DFT results

[PET-OMAD-S (machine-learned potential)] AgAu2Al (space group Cm): unit cell volume = 130.2 Å³, number of atoms in the cell = 8
[rMS-RPBEl] Ta4ZrVN6 (space group P-6): cell volume = 136.0 Å³, number of formula units Z = 1, volume per atom = 11.34 Å³
[r2SCAN+SOC] LaRhAsF (space group P4/nmm): volume of the unit cell = 142.2 Å³, number of formula units Z = 2
[DFT (r2SCAN)] Ti8GaSi2 (space group C2/m, No. 12): unit cell volume = 354.0 Å³, number of formula units Z = 2, volume per atom = 16.09 Å³
[B3LYP] rocksalt VN (space group Fm-3m, No. 225): unit-cell volume (8 atoms) = 75.28 Å³
[r2SCAN+rVV10] ZnGa4Sb4Te (space group P1): unit cell volume = 284.8 Å³, number of formula units Z = 1
[DFT-PBEsol] ScO2 (space group P-1): unit cell volume (Z = 3) = 97.06 Å³, volume per atom = 10.78 Å³
[DFT-PBEsol] NbSb2 (space group C2/m, No. 12): unit-cell volume = 265.9 Å³, number of formula units Z = 4, volume per atom = 22.16 Å³
[r2SCAN+rVV10] MgCdSi2P4 (space group I-4, No. 82): unit cell volume (16 atoms) = 333.5 Å³, volume per atom = 20.84 Å³
[DFT-PBEsol] Li4CrFe3O8 (space group P2/m, No. 10) (remark: doubtful): unit cell volume = 129.6 Å³, number of formula units Z = 1
[DFT (r2SCAN)] AlN (space group F-43m): volume of the conventional unit cell = 83.33 Å³, number of atoms in the cell = 8
[DFT-PBE] NaCaAs (space group P4/nmm, No. 129): volume of the unit cell = 183.2 Å³, number of formula units Z = 2
[DFT (r2SCAN)] YPd4Si2 (space group Pnma): cell volume (Z = 4) = 446.0 Å³
[DFT-PBEsol] VAlS3 (space group R32): unit cell volume (hexagonal axes) = 504.5 Å³, number of formula units Z = 6
[DFT-PBE] L12 Pt3In: volume of the unit cell = 66.41 Å³, number of atoms in the cell = 4, volume per atom = 16.60 Å³
[r2SCAN+rVV10] Ho5Co2Bi (space group I4/mcm, No. 140): unit cell volume = 761.9 Å³, number of formula units Z = 4
[SCAN] K2SrSiO4 (space group I-42m, No. 121): cell volume (16 atoms) = 266.0 Å³, volume per atom = 16.62 Å³
[DFT (r2SCAN)] BeWO4 (space group F-43m, No. 216): unit cell volume = 480.6 Å³, number of atoms in the cell = 24
[DFT (r2SCAN)] Am3O3S (space group R-3): cell volume (hexagonal axes) = 817.7 Å³, number of formula units Z = 6
[MACE-MPA-0 (machine-learned potential)] CdMgZn2Te4 (space group Pmm2, No. 25): unit cell volume = 261.5 Å³, number of formula units Z = 1
[MEAM (force field)] 21R-SiC: volume of the unit cell (hexagonal axes, 42 atoms) = 434.8 Å³
[MACE-MPA-0 (machine-learned potential)] Mg3Zn4O7 (space group R3m, No. 160): volume of the unit cell (hexagonal axes) = 518.2 Å³, number of formula units Z = 3
[DFT-PBEsol] V7Cu (space group I4/mmm, No. 139): unit-cell volume = 204.6 Å³, number of atoms in the cell = 16, volume per atom = 12.79 Å³
[DFT (r2SCAN)] Sr3Sc2O6 (space group I4/mmm, No. 139): conventional cell volume = 330.2 Å³, number of atoms in the cell = 22, volume per atom = 15.01 Å³